Simulation summary

tetragonal ZrMoAl₆ [P4/mmm, tetragonal]
functional: DFT-r2SCAN
orbital-resolved DOS at E_F for Zr 4d (eV⁻¹ per Zr atom): 0.76
orbital-resolved DOS at E_F for Mo 4d (eV⁻¹ per Mo atom): 0.73
orbital-resolved DOS at E_F for Al 3p (eV⁻¹ per Al atom): 0.11